{"formula": "Ca₃FSb₂", "sg": "Pnma", "xc": "r2SCAN+rVV10", "unit cell volume (24 atoms) [Å³]": 636.7, "volume per atom [Å³]": 26.53}
{"formula": "Al₄Th", "sg": "Imma", "xc": "BEEF-vdW", "cell volume [Å³]": 408.6, "number of atoms in the cell": 20}